Computed values

According to r2SCAN+U+rVV10, Sn$_2$MoF$_8$ in P-1 has a NN Mo–F separation of 1.93 angstrom and a NN Sn–F separation of 2.08 angstrom.